Simulation summary

| Compound | Space group | Functional | Calculated Eg [eV] |
|---|---|---|---|
| Rb₂CdH₄ | Pnma, #62 | r²SCAN | 4.34 |